| compound | symmetry | method | remark | result |
|---|---|---|---|---|
| orthorhombic NaLiPd₃O₄ | Imm2 | r2SCAN+rVV10 | doubtful: the cell and its end members may not have kept one structure | E_mix (ref. Na₂Pd₃O₄ and Li₂Pd₃O₄, both Immm) 8.752 meV/atom |
| C16H18Cu4I4N6 | P-1 | r2SCAN+rVV10 | - | distance between the nearest carbon and hydrogen atoms 1.09 Å; distance between the nearest carbon and nitrogen atoms 1.15 Å; C–C nearest-neighbor distance 1.39 Å; distance between the nearest copper and nitrogen atoms 1.94 Å; distance between the nearest copper and iodine atoms 2.62 Å |